Simulation summary

| Formula | Symmetry | Case | Method | Remark | Result |
|---|---|---|---|---|---|
| Cu4Zr7S16 | R3m | Cu on Zr's site, site 9b at 0.17 0.83 0.89 | r2SCAN with HSE06 band edges | further charges may be stable | photoluminescence linewidth at 300 K for recombination of a valence-band hole with the defect in charge state -2 0.28 eV |
| CsEr3Se5 | Pnma, no. 62 | - | r2SCAN+rVV10 | - | distance between the nearest erbium and selenium atoms 2.76 Å; distance between the nearest cesium and selenium atoms 3.61 Å |
| (01-11)-oriented BiIn3Te2 surface | P-3m1, no. 164 | - | r2SCAN+rVV10 | - | workfunction 4.30 eV |
| a-Al20Sc20O60 | - | - | r2SCAN+rVV10 | a learned potential made the glass; this method failed its lab check; its conductivities tend to be low | Allen–Feldman κ at 600 K 1.60 W/mK |
| FeMoO4F | C2/c | - | r2SCAN+U | - | K/μ 1.24; compressional wave velocity 4.61 km/s; S-wave velocity V_S 2.87 km/s; average sound velocity 3.16 km/s; Debye temperature θ_D 387 K; κ_L,min 0.97 W/mK |
| Pm-3m SrTiO3(100) on C2/m As2Te3(100) | - | - | r2SCAN+rVV10 with HSE06 band edges | - | valence-band offset (SrTiO3 minus As2Te3) -1.73 eV; conduction-band offset (SrTiO3 minus As2Te3) 0.942 eV |
| BaEuCd4 | P6/mmm, no. 191 | - | DFT-r2SCAN | - | Fermi-level density of states 0.68 per eV per atom |
| RhOsO4 | Cmmm, no. 65 | - | DFT-r2SCAN | - | density of states at the Fermi level with spin-orbit coupling 0.16 per eV per atom; cohesive energy including spin-orbit coupling 5.19 eV per atom |
| Sc2Fe2Ge2C | C2/m, no. 12 | - | DFT-r2SCAN | - | ρ 5.77 g/cc; E_coh per atom 5.21 eV per atom; electronic density of states at the Fermi level N(E_F) 0.352 per eV per atom |
| U4Tc7Ge6 | Im-3m | (111) surface, ending in 3 Ge over U4Tc6 and, on the other side, ending in Tc over 3 Ge | DFT-r2SCAN | - | surface energy γ̄ (mean of top and bottom surfaces) 1.80 J/m^2; average of the principal surface stresses (mean of both faces, tension positive) 1.2 N/m |
| ordered LaAl0.5Ga0.5O3 | R-3, no. 148 | - | DFT-PBEsol | - | calculated electronic band gap 4.30 eV |
| Hf3CuO | Cmcm | - | DFT-r2SCAN | - | ΔH_f -1.21 eV per atom |
| GdReCo | Imma | - | DFT-r2SCAN | - | net spin moment 1.84 Bohr magnetons per atom |
| Zn3In2Te6 | R3, no. 146 | - | r2SCAN + SOC | The undoped crystal's own electrons and holes change the coefficient by 10 μV/K or more up to 10¹⁸ per cm³ at 900 K, and the second set's often at heavier doping and lower temperature too. Those values hang on the gap, and on giving electrons and holes the same relaxation time. r2SCAN usually makes a gap too narrow. HSE06 gives these bands a gap of 1.25 eV | electrical conductivity per relaxation time σ/τ of the undoped material at 600 K 0.00027 ×10¹⁸ per Ω m s; electrical conductivity per relaxation time σ/τ of the undoped material at 900 K 0.011 ×10¹⁸ per Ω m s |
| Zr4GaGe | I422, no. 97 | - | DFT-r2SCAN | - | 4s-projected electron count per Ge site in the occupied bands 1.3; occupied Ge 4s band center relative to the Fermi level -8.73 eV; 4p-projected electron count per Ge site in the occupied bands 3.0; occupied Ge 4p band center relative to the Fermi level -2.67 eV |
| SrAgZn2In | Imm2, no. 44 | - | DFT-PBEsol | - | mean density of states in a window of roughly ±0.2 eV centred on E_F 0.530 states/eV per atom; ħω_p (directional average) 6.089 eV; ρ_0λ averaged over transport directions 11.03 10⁻¹⁶ Ω m² |
| TlHgSbCl6 | P-31c, no. 163 | - | r2SCAN+rVV10 | - | energy above the hull (EAH) 65 meV atom⁻¹; E_coh per atom 2.52 eV per atom; ρ 4.43 g/cc; formation enthalpy with spin-orbit coupling -0.961 eV per atom |
| AlN/AlxGa1−xN (x = 0.3125) heterojunction grown on GaN(0001) | - | - | HSE06 + SOC | - | conduction-band offset (Al0.3125Ga0.6875N minus AlN) -1.009 eV; calculated E_g(AlN) 5.080 eV; calculated E_g(Al0.3125Ga0.6875N) 3.795 eV |
| SrPd5P2 | Immm, no. 71 | - | DFT-r2SCAN | - | ΔH_f -0.73 eV per atom |
| (001)-oriented uranium nitride bromide surface | P4/nmm, no. 129 | Br-terminated, with U beneath | r2SCAN+rVV10 | - | change in distance of the outermost Br atoms from the slab midplane on relaxation 0.09 Å |
| film of amorphous InLaO3 on GaN | - | - | r2SCAN with hybrid band edges | a learned potential made the glass; this method failed a lab check: barrier for electrons | conduction band offset (InLaO3 relative to GaN) -0.147 eV |
| Hf2Ag | I4/mmm | neutral Hf vacancy, Hf-rich | DFT-r2SCAN | - | unrelaxed defect formation energy 3.39 eV |
| Rh2GeSb | Pmn21, no. 31 | - | DFT-r2SCAN | - | real permittivity ε′ at 633 nm 11; imaginary permittivity ε″ at 633 nm 23 |
| α-sodium disilicate | - | - | DFT-r2SCAN | - | incompressibility 63 GPa |